Calculated properties

SnCrAsO6 (P42nm)
functional: r2SCAN+U
density: 6.10 g/cm³
energy above competing phases: 28 meV/atom

VOF (P21), at 300 K
functional: r2SCAN+U
median free path (heat carriers): 33 nm
median speed (heat carriers): 3.9 km/s
median lifetime (heat carriers): 7.7 ps

In3Ga2P4Sb (R3m), -0.8% biaxial strain in the (0001) plane
functional: N12
lowest optical phonon at the zone centre (negative if imaginary): 26.69 cm⁻¹

β-K2CO3 (C2/c), V_O defect, site 8f at 0.17 0.4 0.69
functional: r2SCAN with HSE06 band edges
remark: further charges may be stable
transition level above valence band (+2/+1): 0.99 eV
transition level below conduction band (+2/+1): 4.80 eV
transition level above valence band (+1/0): 2.28 eV
transition level below conduction band (+1/0): 3.51 eV

MgNbNi2 (P4/mmm)
functional: r2SCAN
interband ε2 (0.5 eV): 62
interband ε2 (0.75 eV): 58
interband ε2 (1 eV): 44
interband ε2 (1.25 eV): 30
interband ε2 (1.5 eV): 26
interband ε2 (2 eV): 16

Rb3CmV2O8 (P-3m1)
functional: r2SCAN
volume: 18.0 Å³ per atom

Mo4Gd4O11 (Pbam)
functional: r2SCAN+U shifted to the HSE06 gap
calculated onset above band gap: 0.03 eV
onset of direct absorption at 10 per μm: 1.22 eV
direct absorption at 589 nm: 9.4 per μm
efficiency of an ideal solar cell 0.5 μm thick by direct absorption: 31.8 %

Co2HfSc2 (Cmmm)
functional: r2SCAN
states at Fermi level with spin-orbit coupling: 0.51 per eV per atom
cohesive energy with spin-orbit coupling: 4.90 eV/atom

CaPtBi (F-43m)
functional: r2SCAN+rVV10
plasma frequency: 4.62 eV
rms Fermi velocity: 5.74 ×10⁵ m/s
resistivity times mean free path: 14.1 ×10⁻¹⁶ Ω m²

Bi2YF11 (Ibam)
functional: r2SCAN
states at Fermi level with spin-orbit coupling: 0.06 per eV per atom

Ga4Pt3Y (P4/mmm)
functional: r2SCAN
mean Bader basin volume (Y): 15.7 Å³
mean Bader basin volume (Pt): 24.8 Å³
mean Bader basin volume (Ga): 13.8 Å³

Sn2Fe2NbTaLi2 (P-4m2), 1 + 1 superlattice
functional: HLE16
hole mass (harmonic mean over directions): 1.153 m_e

V2Pb3O8 (R-3m)
functional: r2SCAN
field gradient Vzz (V): -0.55 ×10²¹ V/m²
field gradient's asymmetry (V): 0.00
quadrupole coupling size (V): 0.693 MHz
highest NQR line (V): 0.149 MHz

Ir7Hf (Fm-3m)
functional: r2SCAN
states at the Fermi level: 0.60 per eV per atom

GaBr2I (P63/mmc)
functional: r2SCAN
volume: 40.9 Å³ per atom

AlTaW2 (P42/mmc)
functional: TM
volume: 15.9 Å³ per atom

Ga5Mn2Ti (114) surface (I4/mmm)
functional: r2SCAN
work function: 4.41 eV

LuSi (Cmcm), on the lattice of HfSi
functional: WC
calculated band gap: 0.00 eV
measured: unstrained LuSi (Cmcm): band gap 0 eV (metallic, no gap)

Bi2YO4Br (P4/mmm)
functional: r2SCAN
gap slope with pressure: -36.7 meV/GPa
calculated gap slope with log volume: 2.44 eV
calculated least direct gap slope with log volume: 1.71 eV
hydrostatic bulk modulus: 66.5 GPa

Mn3OF5 (C2/m)
functional: r2SCAN+U shifted to the HSE06 gap
calculated onset above band gap: 0.10 eV
onset of direct absorption at 10 per μm: 2.56 eV
direct absorption at 589 nm: 0.00 per μm
efficiency of an ideal solar cell 0.5 μm thick by direct absorption: 11.8 %

distorted perovskite HfSrS3
functional: r2SCAN
energy above hull: 0.0 meV/atom
cohesive energy: 5.50 eV/atom
density: 5.28 g/cm³
formation energy with spin-orbit coupling: -2.096 eV/atom

Cu3Ag3P2S8 (P1)
functional: perturbation theory (r2SCAN)
electronic permittivity, as AMSET was given it: 7.5

Sc2SeS (R-3m)
functional: LDA
lowest optical phonon at the zone centre (negative if imaginary): 181.8 cm⁻¹

AuScGe (P63mc)
functional: HSE06 + spin-orbit coupling
undoped Seebeck coefficient (a, 300 K): -4 μV/K
undoped Seebeck coefficient (a, 600 K): 9 μV/K
undoped Seebeck coefficient (a, 900 K): 20 μV/K
undoped Seebeck coefficient (c, 300 K): -47 μV/K
undoped Seebeck coefficient (c, 600 K): -50 μV/K
undoped Seebeck coefficient (c, 900 K): -39 μV/K

U2Sr2O7 (Imma)
functional: HSE06
sizes of the largest moments within atomic spheres (U): 0.87 μB

I4/mcm AgAuF4(100) on P63mc GaN(11-20)
functional: r2SCAN+rVV10 with HSE06 band edges
valence offset (film less substrate): 0.17 eV
conduction offset (film less substrate): -0.73 eV

CaV2(PO4)3 (C2)
functional: r2SCAN+U
shear modulus: 56.6 GPa
Young's modulus: 150 GPa
Poisson ratio: 0.32
density: 3.12 g/cm³
hydrostatic bulk modulus: 140 GPa
universal anisotropy index: 0.07

WAcYO6 (P312)
functional: r2SCAN
mean electron mass: 2.90 electron masses

LiPd2Cu9 (P-3m1)
functional: PBEsol
density of states within about 0.4 eV of the Fermi level: 0.321 states/eV per atom
shear modulus (Hill average): 54.03 GPa
Young's modulus (Hill average): 144.9 GPa
highest zone-centre vibration of the computed cell: 414.3 cm⁻¹
energy of mixing from PdCu3 and LiCu3 in the Pm-3m structure: -10.79 meV/atom
Poisson's ratio (Hill average): 0.341

InZn2La3 (P4/mmm)
functional: r2SCAN
Curie Weiss temperature: 31 K

Mo5Al (Cmmm)
functional: PBEsol
bulk modulus: 239 GPa

Re4NiOs5 (Amm2)
functional: r2SCAN
net moment: 0.00 μB per atom